Computed values

- Be3B2N4 in P6_3mc, #186: r²SCAN volume of the unit cell 114.3 Å³, number of atoms in the cell 18, volume per atom 6.350 Å³
- MgLaSn2 in P4/mmm, #123: optB88-vdW volume of the unit cell 110.9 Å³, number of atoms in the cell 4, volume per atom 27.73 Å³
- B1 TiC: r²SCAN volume of the unit cell 81.35 Å³, number of formula units Z 4
- HfTiTa2Ge2 in P4mm: GGA-PBEsol volume of the unit cell (6 atoms) 104.0 Å³, volume per atom 17.33 Å³
- WNb2Mo3 in Cmmm, #65: r2SCAN+D3(BJ)+SOC volume of the unit cell 193.8 Å³, number of formula units Z 2, volume per atom 16.15 Å³
- In2Al2As3N in Amm2: r²SCAN volume of the unit cell (Z = 2) 348.2 Å³
- V5Mn2Zn3 in Pm, #6: r²SCAN volume of the unit cell 273.8 Å³, number of atoms in the cell 20
- BaCu2Sb2 in P4/nmm, #129: PET-OMat-S (machine-learned potential) volume of the unit cell (10 atoms) 239.6 Å³